First-principles data

PET-OMAD-S (machine-learned potential) predicts that PbCaK2Br6 [R3] has a volume of the conventional unit cell (hexagonal axes, Z = 3) of 1068 Å³. r2SCAN+rVV10 gives SnLuCsS4 [P2_1] a unit cell volume of 395.8 Å³ and a number of atoms in the cell of 14.